According to LDA, PrTiGe [P4/nmm, tetragonal] has a volume of the conventional unit cell (Z = 2) of 127.5 Å³.
At the LDA level, HfZrO4 [I-4m2] shows a volume of the conventional unit cell (12 atoms) of 164.8 Å³ and a volume per atom of 13.73 Å³.
At the GGA-PBEsol level, La₂Y₂Sb₃Bi [I4/mmm, tetragonal] shows a volume of the conventional unit cell of 505.8 Å³ and a number of formula units Z of 2.
According to r²SCAN, CaAu4Sb2 [Pnma] has a volume of the conventional unit cell (28 atoms) of 627.5 Å³ and a volume per atom of 22.41 Å³.
At the optB88-vdW level, Zr3CN2 [C2/m] shows a volume of the conventional unit cell (24 atoms) of 298.1 Å³.
According to vdW-DF3-opt2, CdCl2-type NiCl₂ has a volume of the conventional unit cell (hexagonal axes) of 173.1 Å³, a number of atoms in the cell of 9 and a volume per atom of 19.23 Å³.
At the vdW-DF-cx level, Pb2ZnSeS2 [C2/c] shows a volume of the conventional unit cell (24 atoms) of 571.7 Å³ and a volume per atom of 23.82 Å³.
According to r2SCAN+rVV10, Sb₈O₉ [R3m, rhombohedral] has a volume of the conventional unit cell (hexagonal axes) of 1025 Å³, a number of formula units Z of 3 and a volume per atom of 20.09 Å³.
At the GGA-PBE level, Hf₄GaN₃ [P6₃/mmc, hexagonal] shows a volume of the conventional unit cell of 216.2 Å³ and a number of atoms in the cell of 16.
According to HSE, Ga₅Al₃O₁₂ [P1, triclinic] has a volume of the conventional unit cell (20 atoms) of 200.2 Å³.
According to r2SCAN-L, Nb₂ZrVB₃ [Cm, monoclinic] has a volume of the conventional unit cell of 191.3 Å³ and a number of atoms in the cell of 14.
At the MACE-MPA-0 (machine-learned potential) level, V₆AlGa [Pm3̄, cubic] shows a volume of the conventional unit cell of 110.0 Å³ and a number of formula units Z of 1.
According to GGA-PBEsol, TiNbGe₂Si₂ [C2, monoclinic] has a volume of the conventional unit cell (Z = 2) of 178.8 Å³.
At the r2SCAN+D3(BJ)-ATM level, C10H8Br2Cl2N2Pd [P-1] shows a volume of the conventional unit cell of 347.7 Å³, a number of atoms in the cell of 25 and a volume per atom of 13.91 Å³.
According to GGA-PBEsol, Co₂Ni [P3̄m1, trigonal] has a volume of the conventional unit cell of 31.19 Å³ and a number of formula units Z of 1.
At the r2SCAN+rVV10 level, Tm16SbTe26 [C2] shows a volume of the conventional unit cell of 2866 Å³ and a number of formula units Z of 2.
According to PET-OMat-S+D3(BJ) (machine-learned potential), WSSe [P3̄m1, trigonal] has a volume of the conventional unit cell (Z = 2) of 112.8 Å³.
At the r2SCAN+rVV10 level, C30H26N12S2 [P-1] shows a volume of the conventional unit cell of 702.8 Å³ and a number of formula units Z of 1.
At the SCAN+rVV10 level, SrZnO₂ [P3₁21, trigonal] shows a volume of the conventional unit cell of 181.0 Å³ and a number of atoms in the cell of 12.
According to HSE, ZrPt6Al [P4/mmm] has a volume of the conventional unit cell of 123.1 Å³, a number of formula units Z of 1 and a volume per atom of 15.39 Å³.
According to r²SCAN, Li₆Ac₂AsP₃ [Cm, monoclinic] has a volume of the conventional unit cell of 467.1 Å³ and a number of atoms in the cell of 24.
At the HSE level, PbO₂ [I4/m, tetragonal] shows a volume of the conventional unit cell (24 atoms) of 417.6 Å³ and a volume per atom of 17.40 Å³.
According to r2SCAN+D3(BJ), Sr₂AgAs [Fm3̄m, cubic] has a volume of the conventional unit cell of 439.1 Å³ and a number of atoms in the cell of 16.
According to r²SCAN, ZnAu₂O₄ [I4₁/amd, tetragonal] has a volume of the conventional unit cell (Z = 4) of 396.5 Å³.
At the r²SCAN level, Ni₃Pt₅ [Cmmm, orthorhombic] shows a volume of the conventional unit cell of 220.0 Å³, a number of atoms in the cell of 16 and a volume per atom of 13.75 Å³.
At the r2SCAN+rVV10 level, HfMnCoSn [F4̄3m, cubic] shows a volume of the conventional unit cell (Z = 4) of 235.4 Å³.
At the OFR2 level, Ca₂AuPd [P4/mmm, tetragonal] shows a volume of the conventional unit cell (4 atoms) of 87.97 Å³.
According to GGA-PBEsol, MnNb₂O₆ [C2/m, monoclinic] has a volume of the conventional unit cell of 223.5 Å³ and a number of atoms in the cell of 18.
According to r2SCAN+rVV10, CaLaBi [I4/mmm, tetragonal] has a volume of the conventional unit cell of 393.0 Å³ and a number of atoms in the cell of 12.
According to TM, Hf₃AuCu₂ [P4/mmm, tetragonal] has a volume of the conventional unit cell of 103.0 Å³ and a number of formula units Z of 1.
At the GGA-PBE level, K2SrTa2O7 [I4/mmm] shows a volume of the conventional unit cell (Z = 2) of 355.0 Å³ and a volume per atom of 14.79 Å³.
At the LDA level, monoclinic HfO2 [P21/c] shows a volume of the conventional unit cell of 133.4 Å³, a number of atoms in the cell of 12 and a volume per atom of 11.12 Å³.